## Pm-3m BaSnO3(110) on Ia-3d Y3Al5O12(110)
r2SCAN+rVV10 results
closest atomic contact across the interface: 1.76 Å

## CuCdSn4O6 (Pm)
GGA-PBEsol results
magnetic moment per atom: 0.01 μB per atom

## Hf2PdAg3 (P4mm)
r2SCAN meta-GGA results
maximum spin moment within an atomic sphere: 0.18 μB

## Nb3P4 (P2_1/c)
r2SCAN+rVV10 results
formation enthalpy: -0.87 eV/atom

## Rh3NiGa2 (P-3m1)
GGA-PBEsol results
remark: doubtful: two programs disagree under PBEsol
spin polarization near the Fermi level: -22.15 %

## PuCoGa (P-62m)
r2SCAN meta-GGA results
magnitude of m_s(Pu) with SOC: 4.38 μB
net spin moment with SOC: 4.07 μB per formula unit

## RaYAgS3 (C2/m)
r2SCAN+rVV10 results
number of 4d electrons per silver atom in filled states: 9.9
barycentre of the filled part of the Ag 4d band referenced to the valence band edge E_v: -3.22 eV
number of 4d electrons per yttrium atom in filled states: 1.8
number of 3p electrons per sulfur atom in filled states: 5.1
barycentre of the filled part of the S 3p band referenced to the valence band edge E_v: -2.42 eV

## Am3Si6N11 (P4bm)
r2SCAN meta-GGA results
mean atomic volume: 12.2 Å³/atom

## Ta2Nb2Ru (I4/mmm)
r2SCAN meta-GGA results
bare conduction-electron plasma energy E_p: 5.65 eV
unscreened plasma energy (minimum over polarisation directions): 3.94 eV
lowest plasmon excitation energy: 22.35 eV
−Re(ε)/Im(ε) at a wavelength of 633 nm: 0.23
solar energy absorption of an opaque layer: 34 %
VLT (10 nm film): 16 %

## Co2NbSe3 (P21/m)
r2SCAN+rVV10 results
minimum cobalt–selenium bond distance d_min: 2.39 Å
minimum niobium–selenium bond distance d_min: 2.52 Å

## CaRuIrAs2 (I-4m2)
r2SCAN meta-GGA results
ρλ along the worst axis: 19.3 ×10⁻¹⁶ Ω m²

## CaLa3Pt8 (R3m)
r2SCAN meta-GGA results
avg. Bader charge (Ca): 1.39 e
avg. Bader charge (La): 1.55 e
avg. Bader charge (Pt): -0.75 e

## Ca6Bi2AsP (P21/c), interstitial H, in the growth that favours it most
r2SCAN+rVV10 with HSE06 band edges results
ΔH_f (E_F = E_VBM + E_g/2): 0.80 eV

## Ba3Hf2O7 (I4/mmm), Dy on Ba's site, site 4e at 0 0 0.19, in the growth that favours it most
r2SCAN with HSE06 band edges results
remark: further charges may be stable
ΔH_f (E_F = E_VBM + E_g/2): 0.34 eV

## chalcopyrite zinc tin nitride (I-42d), (001) in-plane biaxial strain of -0.5%
r2SCAN+D3(BJ) results
mean atomic volume: 13.3 Å³/atom

## La4Ni3Rh (Pmm2)
r2SCAN meta-GGA results
spectral extent of optical hyperbolicity: 0.00 eV
mean ε2 over 800–2500 nm (interband only, no Drude term): 28

## Hf2NiN (Cmcm)
r2SCAN meta-GGA results
ε′(633 nm): 1.4
ε_2 at 633 nm: 14

## BaSrPd4 (F-43m)
r2SCAN meta-GGA results
Drude plasma frequency: 2.41 eV
rms electron group velocity at E_F: 4.21 ×10⁵ m/s
ρ_0 × λ: 41.2 ×10⁻¹⁶ Ω m²

## FeNbS5 (P2_1/m)
r2SCAN+rVV10 results
Fe 3d contribution to N(E_F) in states per eV per Fe atom: 0.21
Nb 4d contribution to N(E_F) in states per eV per Nb atom: 0.50
S 3p contribution to N(E_F) in states per eV per S atom: 0.14

## LiNi4Cd (F-43m)
r2SCAN meta-GGA results
avg. Bader charge (Li): 0.87 e
avg. Bader charge (Ni): -0.28 e
avg. Bader charge (Cd): 0.26 e

## Mg5BeSSe5 (R3)
vdW-DF3-opt2 results
hole effective mass m_h* harmonically averaged over directions: 0.599 mₑ

## W3Se5S (C2/m), temperature: 300
r2SCAN+rVV10 results
c-axis phonon thermal conductivity κ_ph at room temperature (Boltzmann transport equation, r²SCAN meta-GGA): 2.54 W/mK

## sphene (calcium titanium silicate) (C2/c), Si vacancy (VSi)
r2SCAN with HSE06 band edges results
remark: further charges may be stable
charge-state transition level (2+/4+) referenced to the VBM: 1.41 eV
charge-state transition level (2+/4+) under the CBM: 3.28 eV
charge-state transition level (+/2+) referenced to the VBM: 1.83 eV
charge-state transition level (+/2+) under the CBM: 2.86 eV
charge-state transition level (2−/+) referenced to the VBM: 2.04 eV
charge-state transition level (2−/+) under the CBM: 2.65 eV

## ZnS0.5625Te0.4375/MgS on GaAs(001)
HSE06+SOC results
conduction band offset (MgS relative to ZnS0.5625Te0.4375): 0.233 eV
valence band offset (ZnS0.5625Te0.4375 relative to MgS): 2.102 eV
calculated energy gap of ZnS0.5625Te0.4375: 2.200 eV
calculated energy gap of MgS: 4.534 eV

## Li2PaPd5 (I4/mmm)
r2SCAN meta-GGA results
lithium electric field gradient (V_zz): -0.04 ×10²¹ V/m²

## SrPdSi (P213), holes
r2SCAN+SOC results
remark: The undoped crystal's own electrons and holes change the coefficient by 10 μV/K or more up to 10²¹ per cm³ at 300 K, up to 10²¹ at 600 K and up to 10²¹ at 900 K, and the second set's often at heavier doping and lower temperature too. Those values hang on the overlap, and on giving electrons and holes the same relaxation time. HSE06 gives these bands no gap
maximum power factor divided by relaxation time at room temperature: 1.4 ×10¹⁰ W/(m K² s)
maximum power factor divided by relaxation time at 600 K: 5.8 ×10¹⁰ W/(m K² s)
maximum power factor divided by relaxation time at 900 K: 13 ×10¹⁰ W/(m K² s)

## CsCu2Cl3 (Cmcm), n-type conduction
r2SCAN+SOC results
maximum power factor divided by relaxation time at room temperature: 2.6 ×10¹⁰ W/(m K² s)
maximum power factor divided by relaxation time at 600 K: 7.1 ×10¹⁰ W/(m K² s)
maximum power factor divided by relaxation time at 900 K: 12 ×10¹⁰ W/(m K² s)

## Ag5Cu3 (I4mm)
r2SCAN meta-GGA results
unit-cell edge length a: 3.983 Å
unit cell dimension c: 15.27 Å
D_calc: 10.01 g cm⁻³
nearest-neighbor distance averaged over all atoms: 2.668 Å
shortest Ag nearest-neighbour distance: 2.607 Å
longest center-to-vertex distance in the Ag coordination polyhedron: 2.924 Å

## ScInTeO6 (P312)
r2SCAN meta-GGA results
calculated direct band gap with SOC: 3.46 eV

## amorphous Ge39P5Te56
r2SCAN meta-GGA results
remark: a learned potential made the glass
ε(0): 27.732

## RuRhPt4 (P4/mmm)
r2SCAN meta-GGA results
shear modulus: 112 GPa
elastic modulus: 295 GPa
Poisson's coefficient ν: 0.32
D_calc: 18.4 g cm⁻³
bulk modulus B: 273 GPa
universal anisotropy index A^U: 0.14

## Ag2MnPuO6 (R-3)
HSE06 hybrid DFT results
calculated smallest valence-to-conduction band separation at the same k-point: 1.15 eV